Calculated properties

Task: estimate the DFT-r2SCAN result for Co₄Ni₅ (space group I4/mmm).
Answer: energy above hull 23 meV/atom, cohesive energy 4.68 eV/atom, states at Fermi level 0.93 per eV per atom, unenhanced Sommerfeld coefficient 19.80 mJ/(mol K²) and density 9.22 g/cm³